Calculated properties

At the GGA-PBEsol level, RuCo (Pm) shows an atomic volume of 12 Å^3/atom.

According to GGA-PBEsol, CsCl (F-43m) has a compression modulus of 10 GPa. Experimentally, CsCl (phase not stated) has a bulk modulus of 18.2 GPa (298 K, adiabatic, from single-crystal elastic constants, ultrasonic).

At the GW (G₀W₀@PBE) level, zinc-blende BeSe (F-43m) (+1.5% uniaxial strain along [111]) shows a theoretical smallest valence-to-conduction band gap at the same k-point of 5.632 eV. In experiments on unstrained BeSe (zincblende, F-43m), the smallest direct gap is 5.5 eV (direct gap at zone centre).

According to r²SCAN, Au₃Cd₃Ga intermetallic (R3̄c, No. 167) (NSP calculation) has a volumetric mass density of 11.93 g/cm^3, a cohesive energy of 2.43 eV/atom and a Fermi-level density of states of 0.28 per eV per atom.

According to Boltzmann equation in r2SCAN, alpha-quartz SiO₂ (temperature: 300) has an orientationally averaged κ_lat at room temperature from r2SCAN of 6.18 W/mK. Experiment gives it a thermal conductivity of 7.8 W/(m K) (quartz).

At the r²SCAN level, Na₂BiSbS₄ (P2/m, No. 10) shows a high-frequency dielectric constant of 8.16, a lowest optical phonon frequency ω_opt(Γ) of -63 cm^-1 and a highest phonon frequency at Γ with the non-analytical term correction of 281 cm^-1.

According to r2SCAN+rVV10, cubic CsLiMoO₄ has an atomic volume of 22 Å^3/atom.

At the r²SCAN level, Sc₅As₃P (P4/nmm, No. 129) (remark: the magnetic order is undecided) shows a maximum local moment m_max of 0.33 μB, a magnetisation μ0M of 0.03 T, a Fermi-level spin polarization magnitude of 10 % and an energy advantage of parallel spin alignment over the best alternative arrangement of 0.0 meV per magnetic atom.

At the HSE level, BeSO₄ (Cc, No. 9) shows a ΔHf of -1.9 eV/atom. Measurements on BeSO4 (α, I-4) find a formation enthalpy of -288.05 kcal/mol, or -2.0818 eV/atom (298 K).

According to rSCAN, a sheet of SnGe3Se4 (-0.8% biaxial strain in its plane) (remark: doubtful: it relaxed to a cell whose proportions differ from the given one's by over 8%) has a CBM effective mass of 0.44 m0.

At the HSE level, Li₃Sc₃C₂Cl₄ (P3̄m1, No. 164) shows a theoretical smallest direct gap of 1.54 eV.

According to LAK, the potassium platinum bromide K₂PtBr₄ (P4/mmm, No. 123) (under biaxial strain of -1% in the (001) plane) (remark: doubtful) has a reciprocal of the direction-averaged inverse hole effective mass of 3.424 m0.

At the GGA-PBE level, the tantalum vanadium cobalt silicide Ta₂VCo₂Si₃ (Cmc2₁, No. 36) shows a ΔHf of -0.6 eV/atom.

According to r2SCAN, harmonic, the lanthanum platinum antimonide LaPtSb (F4̄3m, No. 216) (element: Pt) has a r2SCAN frequency of the lowest optical mode at Γ (negative values denote imaginary frequencies) of 79 cm^-1, a highest Γ-point phonon frequency without LO-TO splitting (r2SCAN) of 152 cm^-1, a lowest r2SCAN phonon frequency at zone-boundary points q = G/2 (negative if imaginary) of 38 cm^-1, a r2SCAN most negative phonon frequency (0 if no imaginary modes) of 0 cm^-1, a maximum phonon frequency (r2SCAN) of 169 cm^-1 and a r²SCAN mean phonon frequency of 99 cm^-1.

According to GGA-PBE, a (001) slab of CsLa₆Bi₃ intermetallic (I4/mmm, No. 139) has a work function φ of 1.9 eV.

At the HSE level, Cs3SbTe4 (I-43m) shows a theoretical Eg of 1.5 eV.

According to PBEsol, quasi-harmonic to first order, the sodium strontium lead oxide Na₂Sr₂PbO₅ (P1̄, No. 2) has an average linear thermal expansion coefficient at room temperature (PBEsol) of 15.9 ppm/K, an average αL (PBEsol, 300–1000 K) of 17.2 ppm/K, a thermodynamic Gruneisen parameter γth from PBEsol at room temperature of 1.42 and a (∂P/∂T)_V at room temperature from PBEsol of 3.50 MPa/K.

At the GGA-PBE level, Sc3PbSe4 (Pm-3m) shows a density of states within about 0.4 eV of the Fermi energy of 0.667 states/eV per atom, an isotropic shear modulus μ (Hill approximation) of 33.38 GPa, a VRH Young's modulus of 86.16 GPa, a highest Gamma-point phonon wavenumber of the calculated cell of 176.0 cm^-1, a formation energy referenced to the Fm3̄m phases of ScSe and PbSe of 169.5 meV/atom and a Poisson's ratio νH in the Hill approximation of 0.291.

According to HSE, the magnesium vanadium oxide MgV₃O₆ (P1, No. 1) has an electronic band gap at the HSE06 level of 1.69 eV.

According to HSE, the vanadium oxide VO (Pmmn, No. 59) has a theoretical Eg of 3.4 eV.

According to r²SCAN, the cesium thallium fluoride CsTl₃F₄ (Pmc2₁, No. 26) has an atomic volume of 24 Å^3/atom.

According to PBE+D3(BJ), a nanosheet of Sb₂SeTe₂ (R3̄m, No. 166) (1L nanosheet) has a cleaving energy of 0.5 J/m2.

According to GGA-PBE, LaMgCo₄ intermetallic (F4̄3m, No. 216) has a maximum local moment m_max of 1.38 μB, a magnetisation μ0M of 0.61 T, a Fermi-level spin polarization magnitude of 86 % and an energy advantage of parallel spin alignment over the best alternative arrangement of 44 meV per magnetic atom.

According to WC, MgZnSSe (P3m1, No. 156) (under biaxial strain of -1.5% in the (0001) plane) has an E_strain of 3.195 meV/atom and an average in-plane stress (tensile positive) of -1.527 GPa.

According to LDA, the magnesium silver palladium antimonide Mg₂AgPdSb₂ (P4̄m2, No. 115) has an atomic volume of 21 Å^3/atom.

At the GGA-PBEsol level, the hafnium technetium antimonide HfTcSb (I4/mmm, No. 139) shows an electron-phonon-coupling-weighted log-average phonon energy of 15.2 meV, a clean-limit London penetration depth of 71 nm, an intrinsic coherence length ξ0 of 1527 nm and a λ⟨ω²⟩ of 132 meV².

At the r²SCAN level, the lutetium yttrium sulfide LuYS₂ (R3̄m, No. 166) shows a lowest principal value of ρe-ph at room temperature from the r2SCAN functional of 27.24 μΩ·cm, a ratio of the largest to the smallest principal resistivity calculated with r2SCAN of 1.01, a phonon-limited resistivity at 77 K from the Ziman formula (r2SCAN) of 5.31 μΩ·cm, a r2SCAN phonon-limited TCR at room temperature of 0.35 % per K, a Drude relaxation time at room temperature (r2SCAN) of 4.1 fs and a plasma energy ħω_p (r2SCAN) of 6.59 eV.

According to r2SCAN+rVV10, PoBr₂ (P2₁/c, No. 14) has a volumetric mass density of 6.01 g/cm^3, an E_hull (compound itself excluded from the hull) of 74 meV/atom and a cohesive energy of 2.17 eV/atom.

According to PBEsol+U, HfZr2TiSe8 (I-42m) has a reciprocal of the direction-averaged inverse hole effective mass of 0.323 m0.

At the r2SCAN+rVV10 level, BaZrSi3O9 (P-6c2) shows a net magnetic moment μ of 0.0 μB per atom.

According to GGA-PBE, CsTiCuBi₂ intermetallic (I4̄m2, No. 119) has a volumetric mass density of 6.77 g/cm^3, an E_hull (compound itself excluded from the hull) of 53 meV/atom and a cohesive energy of 3.11 eV/atom.

At the r2SCAN+rVV10 level, RbOH·4H2O (Imm2) shows a net magnetic moment μ of 0.0 μB per atom.